DFT results

Within HSE06 + SOC, CB electrons in diopside-type CaMgGe$_2$O$_6$ is found to have a thermopower at 900 K for a doping level of 1e+18 cm⁻³ of -522 μV/K, a thermopower at 900 K for a doping level of 1e+19 cm⁻³ of -325 μV/K and a thermopower at 900 K for a doping level of 1e+20 cm⁻³ of -146 μV/K.

Mobile holes (h⁺) in AgTeSe$_3$ [C2/m] was studied in r²SCAN + SOC (remark: The undoped crystal's own electrons and holes change the coefficient by 10 μV/K or more up to 10²⁰ per cm³ at 300 K, up to 10²⁰ at 600 K and up to 10²¹ at 900 K, and the second set's often at heavier doping and lower temperature too. Those values, of which some even have their sign reversed, hang on the overlap, and on giving electrons and holes the same relaxation time. r2SCAN can close a real gap. HSE06 gives these bands a gap of 0.16 eV), where its thermopower at 900 K for a doping level of 1e+18 cm⁻³ equals -38 μV/K, its thermopower at 900 K for a doping level of 1e+19 cm⁻³ equals -36 μV/K, its thermopower at 900 K for a doping level of 1e+20 cm⁻³ equals -15 μV/K and its thermopower at 900 K for a doping level of 1e+21 cm⁻³ equals 43 μV/K.

Holes in BaAl2As2 [P21/c] was studied in r²SCAN + SOC (remark: The undoped crystal's own electrons and holes change the coefficient by 10 μV/K or more up to 10¹⁸ per cm³ at 900 K, and the second set's often at heavier doping and lower temperature too. Those values hang on the gap, and on giving electrons and holes the same relaxation time. r2SCAN usually makes a gap too narrow. HSE06 gives these bands a gap of 1.51 eV), where its thermopower at 900 K for a doping level of 1e+18 cm⁻³ equals 673 μV/K, its thermopower at 900 K for a doping level of 1e+19 cm⁻³ equals 492 μV/K, its thermopower at 900 K for a doping level of 1e+20 cm⁻³ equals 296 μV/K and its thermopower at 900 K for a doping level of 1e+21 cm⁻³ equals 118 μV/K.

CB electrons in SnPO$_3$F [P2$_1$/c] was studied in r²SCAN + SOC, where its thermopower at 900 K for a doping level of 1e+18 cm⁻³ equals -588 μV/K, its thermopower at 900 K for a doping level of 1e+19 cm⁻³ equals -391 μV/K, its thermopower at 900 K for a doping level of 1e+20 cm⁻³ equals -202 μV/K and its thermopower at 900 K for a doping level of 1e+21 cm⁻³ equals -62 μV/K.

Mobile holes (h⁺) in La$_2$ZnO$_4$ [C2/m] was studied in HSE06 + SOC, where its thermopower at 900 K for a doping level of 1e+18 cm⁻³ equals 836 μV/K, its thermopower at 900 K for a doping level of 1e+19 cm⁻³ equals 638 μV/K, its thermopower at 900 K for a doping level of 1e+20 cm⁻³ equals 440 μV/K and its thermopower at 900 K for a doping level of 1e+21 cm⁻³ equals 243 μV/K.

Electrons in Tc2P3 [C2/m] was studied in HSE06 + SOC, where its thermopower at 900 K for a doping level of 1e+18 cm⁻³ equals 5 μV/K, its thermopower at 900 K for a doping level of 1e+19 cm⁻³ equals 5 μV/K, its thermopower at 900 K for a doping level of 1e+20 cm⁻³ equals 4 μV/K and its thermopower at 900 K for a doping level of 1e+21 cm⁻³ equals 2 μV/K.

Within HSE06 + SOC, CB electrons in K$_2$NiAs$_2$ [Cmcm] is found to have a thermopower at 900 K for a doping level of 1e+18 cm⁻³ of -648 μV/K, a thermopower at 900 K for a doping level of 1e+19 cm⁻³ of -452 μV/K, a thermopower at 900 K for a doping level of 1e+20 cm⁻³ of -261 μV/K and a thermopower at 900 K for a doping level of 1e+21 cm⁻³ of -115 μV/K.

Within r²SCAN + SOC, CB electrons in Sr$_3$Co(CN)$_3$ [P6$_3$/m] (remark: The undoped crystal's own electrons and holes change the coefficient by 10 μV/K or more up to 10¹⁸ per cm³ at 900 K, and the second set's often at heavier doping and lower temperature too. Those values hang on the gap, and on giving electrons and holes the same relaxation time. r2SCAN usually makes a gap too narrow. HSE06 gives these bands a gap of 1.68 eV) is found to have a thermopower at 900 K for a doping level of 1e+18 cm⁻³ of -610 μV/K, a thermopower at 900 K for a doping level of 1e+19 cm⁻³ of -430 μV/K, a thermopower at 900 K for a doping level of 1e+20 cm⁻³ of -237 μV/K and a thermopower at 900 K for a doping level of 1e+21 cm⁻³ of -79 μV/K.